{"formula": "BFN", "sg": "Fm-3m", "xc": "r2SCAN+U", "ΔE to next VB (same spin) [eV]": 0.00}